DFT results

Crystal  Symmetry  Functional  Remark  Result
LaZn$_{3}$O$_{4}$  Pm$\bar{3}$n, #223  SevenNet-0 (machine-learned potential)  -  conventional cell volume 208.2 Å³; number of atoms in the cell 16
BaCaSnBiO$_{6}$  F$\bar{4}$3m, #216  r²SCAN-L  -  volume of the conventional unit cell (Z = 4) 602.2 Å³; volume per atom 15.05 Å³
Ag$_{2}$In$_{2}$TeSe$_{3}$  C2, #5  r²SCANh  -  volume of the conventional unit cell 469.9 Å³; number of atoms in the cell 16
NiAg  R$\bar{3}$m, #166  LDA  -  volume of the conventional unit cell (hexagonal axes, 6 atoms) 78.60 Å³
Ba$_{2}$SrNb$_{2}$O$_{8}$  R$\bar{3}$m, #166  PBEsol  -  unit cell volume (hexagonal axes) 647.3 Å³; number of formula units Z 3; volume per atom 16.60 Å³
GaBPAs  R3m  LDA  -  conventional cell volume (hexagonal axes) 197.0 Å³; number of atoms in the cell 12
K2SiN2  I4/mmm  r2SCAN  -  unit cell volume (Z = 2) 216.5 Å³
rhombohedral Bi  -  rev-vdW-DF2  -  cell volume V (hexagonal axes, 6 atoms) 214.9 Å³
Rb2Hf2O5  C2/m  r2SCAN  -  unit cell volume (18 atoms) 343.1 Å³
LiAg$_{2}$SbSe$_{4}$  P$\bar{4}$2m, #111  AM05  -  unit cell volume 264.4 Å³; number of formula units Z 1
MgBeGe$_{2}$As$_{4}$  I$\bar{4}$, #82  r2SCAN  -  unit cell volume (Z = 2) 354.9 Å³; volume per atom 22.18 Å³
ordered Ga$_{0.5}$Al$_{0.5}$N  P3m1, #156  MACE-MPA-0 (machine-learned potential)  -  volume of the conventional unit cell 44.81 Å³; number of atoms in the cell 4; volume per atom 11.20 Å³
MgZn$_{3}$O$_{4}$  Amm2, #38  MACE-MPA-0 (machine-learned potential)  -  unit-cell volume 197.7 Å³; number of formula units Z 2; volume per atom 12.35 Å³
Ge$_{3}$SiC$_{4}$  Pm, #6  r2SCAN  -  unit-cell volume 97.41 Å³; number of formula units Z 1
K$_{2}$ZnSnTe$_{4}$  I$\bar{4}$2m, #121  r²SCAN+rVV10  -  cell volume 522.1 Å³; number of formula units Z 2
In2TeSe  R3m  optB88-vdW  -  volume of the unit cell (hexagonal axes, 12 atoms) 402.8 Å³
NaCl-type LaAs  -  PBE  -  cell volume V 238.0 Å³; number of atoms in the cell 8
Pb$_{2}$SnBr$_{6}$  R$\bar{3}$m, #166  rVV10  -  unit cell volume (hexagonal axes, Z = 3) 946.9 Å³
mullite-type Bi$_{2}$Al$_{4}$O$_{9}$  -  PBEsol  -  unit cell volume 358.0 Å³; number of formula units Z 2; volume per atom 11.93 Å³
CaF2-type NiSi$_{2}$  -  PW91  -  unit cell volume 162.4 Å³; number of atoms in the cell 12; volume per atom 13.53 Å³
Ti4Ta5W4Al3  Fm-3m  PBEsol  -  conventional cell volume (128 atoms) 2086 Å³; volume per atom 16.30 Å³
CaCo$_{3}$B$_{2}$  P6/mmm, #191  r2SCAN  -  unit cell volume 63.30 Å³; number of formula units Z 1
GeSi$_{3}$  P3m1, #156  rSCAN  -  unit cell volume 82.86 Å³; number of formula units Z 1
TaPt  P4/mmm, #123  PET-OMat-S (machine-learned potential)  -  unit-cell volume (Z = 1) 32.83 Å³; volume per atom 16.42 Å³
RbAg$_{4}$Cl$_{7}$  Immm, #71  r²SCAN+rVV10  -  cell volume (24 atoms) 569.0 Å³; volume per atom 23.71 Å³
VCrMnGe  F$\bar{4}$3m, #216  SOGGA  doubtful  volume of the unit cell 189.9 Å³; number of formula units Z 4; volume per atom 11.87 Å³
monoclinic Cu2SiS3  Cc  r2SCAN  -  unit cell volume (24 atoms) 417.4 Å³; volume per atom 17.39 Å³
Li$_{15}$Cu$_{8}$Si$_{8}$  F$\bar{4}$3m, #216  r2SCAN  -  conventional cell volume (Z = 4) 1543 Å³
Ni$_{3}$UO$_{6}$  P$\bar{1}$, #2  r²SCAN+rVV10  -  unit-cell volume (20 atoms) 224.4 Å³
LaZrNO2  I212121  r2SCAN  -  conventional cell volume 283.5 Å³; number of atoms in the cell 20; volume per atom 14.17 Å³
GaPbIO$_{6}$  P312, #149  PBEsol  -  conventional cell volume 124.8 Å³; number of formula units Z 1
AuClF  C2/c, #15  rVV10  -  cell volume V 242.9 Å³; number of formula units Z 4